First-principles data

We ran GGA-PBEsol on AgTaO3 [R-3c, #167] and found that its conventional cell volume (hexagonal axes, 30 atoms) is 359.0 Å³.

We ran r²SCAN on BiWO4F [C2/m] and found that its conventional cell volume (28 atoms) is 500.6 Å³.

We ran GGA-PBEsol on SrCaMgSe3 [C2/c] and found that its conventional cell volume (Z = 4) is 603.6 Å³.

We ran PET-MAD-S 1.6 (machine-learned potential) on Ta4VRe6Si [Amm2, #38] and found that its conventional cell volume (Z = 2) is 368.2 Å³.

When stannite Cu2ZnSiTe4 [I-42m] is calculated with PET-OMAD-S (machine-learned potential), the conventional cell volume (16 atoms) is 418.7 Å³.

When cubic Sr2Si is calculated with GGA-PBEsol, the conventional cell volume is 428.6 Å³, the number of atoms in the cell is 12 and the volume per atom is 35.71 Å³.

When Ta4W5 [I4/mmm, #139] is calculated with MACE-MPA-0 (machine-learned potential), the conventional cell volume is 304.7 Å³, the number of atoms in the cell is 18 and the volume per atom is 16.93 Å³.

When MoRu [P-6m2, #187] is calculated with PET-MAD-S 1.6 (machine-learned potential), the conventional cell volume (2 atoms) is 29.23 Å³.